DFT results

r2SCAN+rVV10 run on wolframite-type MgO4W in P2/c, (001) in-plane biaxial strain of -0.8% finished: strain energy per atom = 1.239 meV per atom, ⟨σ_∥⟩ (tension positive) = -2.318 GPa
PET-OMAD-S (machine-learned potential) run on CaCuO2 in P4/mmm, +2% biaxial strain in the (100) plane finished: strain energy per atom = 5.948 meV per atom, ⟨σ_∥⟩ (tension positive) = 3.994 GPa
DFT (r2SCAN) run on CdHgSeTe in Pmm2, (010) in-plane biaxial strain of +3% finished: strain energy per atom = 11.64 meV per atom, ⟨σ_∥⟩ (tension positive) = 1.990 GPa
LDA+SOC run on BrCsO3U in P2_1/m, +3% axial strain in the [010] direction finished: strain energy per atom = 5.511 meV per atom, tension-positive uniaxial stress = 2.630 GPa
DFT (PBEsol) run on Ba2HfO4 in I4/mmm, +1% biaxial strain in the (110) plane, other dimensions held finished: strain energy per atom = 2.458 meV per atom, ⟨σ_∥⟩ (tension positive) = 2.672 GPa
BLYP run on Ba2SrW2O9 in R-3m, +2.25% shear strain between [1-100] and [0001] finished: strain energy per atom = 0.965 meV per atom, shearing stress (τ) = 0.924 GPa
GFN1-xTB (tight binding) run on w-AsB, -4.5% strain along [0001], no Poisson relaxation finished: strain energy per atom = 37.30 meV per atom, tension-positive uniaxial stress = -21.38 GPa
DFT (PBEsol) run on α-GeTe, +1% strain along [1-100], no Poisson relaxation finished: strain energy per atom = 0.848 meV per atom, tension-positive uniaxial stress = 1.027 GPa
HISS run on Na2NiO4Zn in P2/m, +2.4% axial strain in the [100] direction finished: strain energy per atom = 3.808 meV per atom, tension-positive uniaxial stress = 5.104 GPa
MACE-MPA-0 (machine-learned potential) run on Cl2Cs in I4/mmm, -1.5% strain along [100], no Poisson relaxation finished: strain energy per atom = 0.493 meV per atom, tension-positive uniaxial stress = -0.239 GPa
PET-OMAD-S (machine-learned potential) run on FRb3Te in Pm-3m, (001) in-plane biaxial strain of +2% finished: strain energy per atom = 2.954 meV per atom, ⟨σ_∥⟩ (tension positive) = 0.780 GPa
PET-OMat-S (machine-learned potential) run on chalcopyrite P2SiZn, +0.8% axial strain in the [100] direction finished: strain energy per atom = 0.391 meV per atom, tension-positive uniaxial stress = 0.816 GPa